Q: What does r2SCAN give for tetragonal Mo2Ga5 [#127]?
A: The interband ε2 at 3 eV is 16 and the interband ε2 at 5 eV is 16.

Task: estimate the r2SCAN result for monoclinic Pd4CuAl [#12].
Answer: interband ε2 at 3 eV 9.7 and interband ε2 at 5 eV 4.9

Task: estimate the r2SCAN result for tetragonal SrWMnP2 [#119].
Answer: interband ε2 at 3 eV 9.6 and interband ε2 at 5 eV 6.3

Q: What does r2SCAN give for monoclinic Ti4CN3 [#13]?
A: The interband ε2 at 0.5 eV is 128, the interband ε2 at 0.75 eV is 44, the interband ε2 at 1 eV is 17, the interband ε2 at 1.25 eV is 8.1, the interband ε2 at 1.5 eV is 4.4 and the interband ε2 at 2 eV is 2.5.

Task: estimate the r2SCAN result for hexagonal CaZnGe [#194].
Answer: interband ε2 at 3 eV 9.2 and interband ε2 at 5 eV 7.4

Q: What does r2SCAN give for rhombohedral Y8P3SeS4 [#166]?
A: The interband ε2 at 3 eV is 3.5 and the interband ε2 at 5 eV is 6.4.

Q: What does r2SCAN give for Mo4GaAlC2 [P-6m2]?
A: The interband ε2 at 0.5 eV is 44, the interband ε2 at 0.75 eV is 21, the interband ε2 at 1 eV is 21, the interband ε2 at 1.25 eV is 32, the interband ε2 at 1.5 eV is 33 and the interband ε2 at 2 eV is 12.

Q: What does r2SCAN give for cubic TiTaCrRh [#216]?
A: The interband ε2 at 3 eV is 19 and the interband ε2 at 5 eV is 14.

Q: What does r2SCAN give for monoclinic Mg5AgAl [#15]?
A: The interband ε2 at 0.5 eV is 146, the interband ε2 at 0.75 eV is 106, the interband ε2 at 1 eV is 84, the interband ε2 at 1.25 eV is 59, the interband ε2 at 1.5 eV is 40 and the interband ε2 at 2 eV is 17.

Q: What does r2SCAN give for monoclinic CaZn11Ge [#12]?
A: The interband ε2 at 0.5 eV is 105, the interband ε2 at 0.75 eV is 101, the interband ε2 at 1 eV is 84, the interband ε2 at 1.25 eV is 60, the interband ε2 at 1.5 eV is 47 and the interband ε2 at 2 eV is 32.

Task: estimate the r2SCAN result for monoclinic RhPt2Bi4 [#12].
Answer: interband ε2 at 3 eV 14 and interband ε2 at 5 eV 6.7

Task: estimate the r2SCAN result for monoclinic CeRuSn [#12].
Answer: interband ε2 at 3 eV 15 and interband ε2 at 5 eV 11

Task: estimate the r2SCAN+rVV10 result for LiIn2PaTe4 [P2/m].
Answer: interband ε2 at 3 eV 12 and interband ε2 at 5 eV 10

Task: estimate the r2SCAN result for rhombohedral LaPtAl4Ge2 [#166].
Answer: interband ε2 at 3 eV 12 and interband ε2 at 5 eV 11

Task: estimate the r2SCAN result for tetragonal SrIrCuSi2 [#119].
Answer: interband ε2 at 3 eV 8.9 and interband ε2 at 5 eV 6.0

Q: What does r2SCAN give for YNi2In5 [Immm]?
A: The interband ε2 at 3 eV is 18 and the interband ε2 at 5 eV is 7.7.